Simulation summary

tetragonal AlCuPt2 [P4/mmm, no. 123]
functional: LDA
unit-cell volume: 53.08 Å³
number of atoms in the cell: 4

orthorhombic ordered AlP0.25As0.75 [Pmm2, no. 25]
functional: r²SCAN
unit-cell volume: 177.9 Å³
number of atoms in the cell: 8

AgCuCdGeS4 [I-4]
functional: PBE0-1/3
unit-cell volume (Z = 2): 342.6 Å³
volume per atom: 21.41 Å³

orthorhombic O9SnSr3Zr2 [Cmmm, no. 65]
functional: r²SCAN
unit-cell volume: 419.2 Å³
number of formula units Z: 2